Simulation summary

crystal; space group; system; functional; ρ(300 K) [micro-ohm cm]; experiment
Au; -; +1.5% uniaxial strain along [111]; DFT (PBEsol); 2.4; unstrained Au (fcc, Fm-3m): resistivity = 2.2 μΩ cm (300 K)
Rh2CrSn; I4/mmm; -; DFT (PBEsol); 55.0; -
Ir3 Pt1; #65; -; DFT (PBEsol); 7.5; -
Co7 Mn9; #221; -; DFT (PBEsol); 16.0; -
Ga1 Ru2 Sc1; #225; on the lattice of ScCu2Ga; r2SCAN meta-GGA; 30.1; -
Cu3Au-type Mn3Sb; -; -; DFT (PBEsol); 33.0; -
hexagonal TbPdAl; -; -; r2SCAN meta-GGA; 39.0; -